With hybrid DFT (HSE06), we obtain for GePb2Te3 [#164] a lowest zone-center optical phonon frequency (negative if imaginary) of -52.43 cm⁻¹.
Calculations on B2AsN [P-4m2] (at 2 GPa) with DFT (LDA) yield a lowest zone-center optical phonon frequency (negative if imaginary) of 311.4 cm⁻¹.
Calculations on FeCu2Zn4 [I4/mmm] with DFT-PBEsol yield a lowest zone-center optical phonon frequency (negative if imaginary) of 64.80 cm⁻¹.
With DFT-PBEsol, we obtain for MgZnO2 [Pmn21] a lowest zone-center optical phonon frequency (negative if imaginary) of 70.17 cm⁻¹, a direction-averaged lattice contribution to the thermal conductivity at 300 K of 23.42 W m⁻¹ K⁻¹ and a directionally averaged lattice thermal conductivity at 300 K without isotope scattering of 24.69 W m⁻¹ K⁻¹.
With PET-OMat-S (machine-learned potential), we obtain for Ag2CuAl3 [Pm] a lowest zone-center optical phonon frequency (negative if imaginary) of 73.08 cm⁻¹.
With PET-MAD-S 1.6 (machine-learned potential), we obtain for SrMgZn2Ge2 [#164] (under biaxial strain of -0.8% in the (0001) plane) a lowest zone-center optical phonon frequency (negative if imaginary) of 72.78 cm⁻¹.
Calculations on Ca6MgCd3In2 [#107] with DFT (r2SCAN) yield a lowest zone-center optical phonon frequency (negative if imaginary) of 31.52 cm⁻¹.
When Nb2O5 (B, C2/c) is measured, the refractive index is 2.64 (at 632.8 nm). With DFT-PBEsol, we obtain for Nb2O5 [#43] a lowest zone-center optical phonon frequency (negative if imaginary) of 24.78 cm⁻¹, an ε∞ (isotropic average) of 2.744 and a n∞ (orientational average) of 1.656.
With DFT-PBEsol, we obtain for Y2Mn2Ga [Cmmm] a lowest zone-center optical phonon frequency (negative if imaginary) of 109.7 cm⁻¹.
With vdW-DF3-opt1, we obtain for 1T-HfSe2 a lowest zone-center optical phonon frequency (negative if imaginary) of 94.45 cm⁻¹.
Calculations on SiC [Cmmm] (+1.6% biaxial strain in the (001) plane) with rev-vdW-DF2 yield a lowest zone-center optical phonon frequency (negative if imaginary) of 251.4 cm⁻¹.
Calculations on La2AgP2O [#12] with MACE-MPA-0 (machine-learned potential) yield a lowest zone-center optical phonon frequency (negative if imaginary) of 40.67 cm⁻¹.
Calculations on InGaAlN3 [#36] with DFT (r2SCAN) yield a lowest zone-center optical phonon frequency (negative if imaginary) of 86.51 cm⁻¹, a direction-averaged lattice contribution to the thermal conductivity at 300 K of 64.97 W m⁻¹ K⁻¹ and a directionally averaged lattice thermal conductivity at 300 K without isotope scattering of 66.36 W m⁻¹ K⁻¹.
Calculations on YIrIn [C2/m] with DFT-PBEsol yield a lowest zone-center optical phonon frequency (negative if imaginary) of 67.90 cm⁻¹.
With DFT-PBEsol, we obtain for V6AlZn [Pm-3] a lowest zone-center optical phonon frequency (negative if imaginary) of 37.35 cm⁻¹.
Calculations on In2AlBAs4 [#38] (at 2 GPa) with DFT (r2SCAN) yield a lowest zone-center optical phonon frequency (negative if imaginary) of 45.34 cm⁻¹.
With DFT-PBEsol, we obtain for RbLiTeCl6 [#149] a lowest zone-center optical phonon frequency (negative if imaginary) of 42.38 cm⁻¹, an ε∞ (isotropic average) of 3.122, a n∞ (orientational average) of 1.767 and a birefringence n∥ − n⊥ relative to the optic axis of -0.149.
In experiments on KN3 (I4/mcm), the electronic permittivity is 2.3 and the size of the birefringence is 0.14 (at 589 nm, approximate value). With DFT (r2SCAN), we obtain for tetragonal KN3 a lowest zone-center optical phonon frequency (negative if imaginary) of 103.2 cm⁻¹, an ε∞ (isotropic average) of 2.480, a n∞ (orientational average) of 1.575 and a birefringence n∥ − n⊥ relative to the optic axis of -0.222.
With DFT-PBEsol, we obtain for YInV2O8 [I-4] a lowest zone-center optical phonon frequency (negative if imaginary) of 130.7 cm⁻¹, an ε∞ (isotropic average) of 5.523, a n∞ (orientational average) of 2.350 and a birefringence n∥ − n⊥ relative to the optic axis of -0.121.
With MACE-MPA-0 (machine-learned potential), we obtain for InAl3AsBi3 [#38] a lowest zone-center optical phonon frequency (negative if imaginary) of 37.03 cm⁻¹.
Calculations on CdZn2S2Se [C222] with DFT-PBEsol yield a lowest zone-center optical phonon frequency (negative if imaginary) of 27.65 cm⁻¹.
Calculations on Ta5V [#65] (under biaxial strain of +0.75% in the (010) plane) with DFT (r2SCAN) yield a lowest zone-center optical phonon frequency (negative if imaginary) of 78.68 cm⁻¹.
Calculations on Sc4O2SbTe [#187] with SevenNet-0 (machine-learned potential) yield a lowest zone-center optical phonon frequency (negative if imaginary) of 55.93 cm⁻¹.
Calculations on In4GeBi2S [#121] with PET-MAD-S 1.6 (machine-learned potential) yield a lowest zone-center optical phonon frequency (negative if imaginary) of 40.00 cm⁻¹.
With DFT (r2SCAN), we obtain for Cu4Ni2Sn3Sb3 [#155] (+3% (11-20) biaxial strain, out-of-plane dimension fixed) a lowest zone-center optical phonon frequency (negative if imaginary) of 71.98 cm⁻¹.
With hybrid DFT (HSE06), we obtain for V5Pt [#65] a lowest zone-center optical phonon frequency (negative if imaginary) of 142.5 cm⁻¹.
Calculations on β-PtO2 [#58] (-4.5% [001] uniaxial strain, lateral dimensions fixed) with hybrid DFT (HSE06) yield a lowest zone-center optical phonon frequency (negative if imaginary) of 192.1 cm⁻¹.
Calculations on PbCu2SiSe2Te2 [#5] with DFT (r2SCAN) yield a lowest zone-center optical phonon frequency (negative if imaginary) of -29.42 cm⁻¹.
With DFT (r2SCAN), we obtain for TlVF6 [#166] a lowest zone-center optical phonon frequency (negative if imaginary) of -40.94 cm⁻¹.
Calculations on MnCoNi4 [#25] (at 20 GPa) with DFT (r2SCAN) yield a lowest zone-center optical phonon frequency (negative if imaginary) of 109.5 cm⁻¹.
With MACE-MPA-0+D3(BJ) (machine-learned potential), we obtain for BiSbAlS4Br [#8] (under biaxial strain of -2.4% in the (001) plane) a lowest zone-center optical phonon frequency (negative if imaginary) of 51.39 cm⁻¹.
With DFT (LDA), we obtain for InAlP2 [#115] a lowest zone-center optical phonon frequency (negative if imaginary) of 60.26 cm⁻¹.